Computed values

Formula	Symmetry	Theory	Result
alpha-CsPbI3	-	r2SCAN+rVV10	electron effective mass m* 0.21 m₀
NdCuPdO4	#15	GGA-PBE	atomic volume 12 Å3/atom